DFT results

| compound | space group | system | functional | result | measured |
|---|---|---|---|---|---|
| Cu2 Na3 Se4 Y1 | P2_1/m, monoclinic | - | a learned potential, harmonic, on a structure that the potential relaxed and DFT didn't | ratio of the lowest phonon gap's upper edge to its lower (1 if there is no gap) by a learned potential 1; zero-point energy by a learned potential 25.5 meV per atom; vibrational entropy at 298 K by a learned potential 383 J/(mol K) | - |
| wurtzite zinc oxide (ZnO) | - | at 12 GPa | PET-OMAD-S (machine-learned potential) | lowest optical phonon at the zone centre (negative if imaginary) 67.78 cm⁻¹; mean linear thermal expansion coefficient at 300 K -1.564 10⁻⁶/K; mean Grüneisen parameter at 300 K -0.314; heat capacity at constant pressure at 300 K 38.76 J/(mol K); entropy at 298.15 K 45.26 J/(mol K) | ZnO (P63mc) at ambient pressure: linear thermal expansion coefficient 6.7 10⁻⁶/K (293 to 1273 K), Grüneisen parameter 0.81; ZnO (wurtzite, P63mc) at ambient pressure: heat capacity 40.2 J/(mol K) (298 K); ZnO (zincite, P63mc) at ambient pressure: standard entropy 43.9 J/(mol K) (298 K) |
| Al2 K1 Na1 Se4 | I422, tetragonal | element: Na | PBEsol, harmonic, at constant volume | harmonic heat capacity at 298 K by PBEsol 185.6 J/(mol K) | - |
| half-Heusler ZrPdPb | F-43m | - | PBEsol, harmonic | ratio of the lowest phonon gap's upper edge to its lower (1 if there is no gap) by PBEsol 1.26; zero-point energy by PBEsol 25.6 meV per atom; vibrational entropy at 298 K by PBEsol 112.8 J/(mol K) | - |
| B2 RuAl | Pm-3m | at 12 GPa | DFT (PBEsol) | mean linear thermal expansion coefficient at 300 K 6.167 10⁻⁶/K; mean Grüneisen parameter at 300 K 1.718; heat capacity at constant pressure at 300 K 44.62 J/(mol K); entropy at 298.15 K 46.96 J/(mol K) | - |
| FeSi-type ruthenium monosilicide (RuSi) | P2_13, cubic | - | DFT (PBEsol) | lowest optical phonon at the zone centre (negative if imaginary) 163.4 cm⁻¹; mean linear thermal expansion coefficient at 300 K 5.639 10⁻⁶/K; mean Grüneisen parameter at 300 K 1.418; heat capacity at constant pressure at 300 K 43.18 J/(mol K); entropy at 298.15 K 44.80 J/(mol K) | - |
| ordered CuSe0.5S0.5 | P3m1, trigonal | - | PET-MAD, harmonic (on a structure that the potential relaxed and DFT didn't) | ratio of the lowest phonon gap's upper edge to its lower (1 if there is no gap) by a learned potential 1.09; zero-point energy by a learned potential 33.6 meV per atom; vibrational entropy at 298 K by a learned potential 66.6 J/(mol K); harmonic heat capacity at 298 K by a learned potential 46.2 J/(mol K) | - |
| rock-salt SrSe | Fm-3m | - | DFT-LDA | mean linear thermal expansion coefficient at 300 K 13.33 10⁻⁶/K; mean Grüneisen parameter at 300 K 1.432; heat capacity at constant pressure at 300 K 49.22 J/(mol K); entropy at 298.15 K 79.54 J/(mol K) | - |